Simulation summary

Crystal & Space group & Case & Theory & Calculated energy gap [eV] & experimental value \\
\hline
trigonal BaMg2Sb2 & P-3m1 & at 3 GPa & GW (G0W0 from PBE) & 1.3 & - \\
hexagonal LuZn3N3 & P63/mmc & - & DFT-HSE06 & 1.7 & - \\
rhombohedral TiCrN2 & R-3m & at 3 GPa & DFT-PBEsol & 0.0 & - \\
NaCl-type NaI & - & - & GW (G0W0 from PBEsol) & 5.7 & band gap = 5.8 eV \\